compound; symmetry; method; result
Mo3RbF6; C2/m; r²SCAN+U; ΔHf -2.08 eV per atom
CsN3·H2O; Pnma; r2SCAN meta-GGA; "maximum zone-center phonon frequency without the nonanalytic correction 3416 cm-1; phonon frequency ω of the strongest Raman-active mode with 120 < ω < 400 cm⁻¹ 128 cm-1; Raman scattering efficiency of the strongest peak in the 120–400 cm⁻¹ range 212.7 10⁻⁹ per cm and steradian; total Raman dS/dΩ (non-LO modes, 120–400 cm⁻¹) 328.8 10⁻⁹ per cm and steradian; integrated intensity of the strongest Raman peak between 120 and 400 cm⁻¹ relative to the whole spectrum 19 %"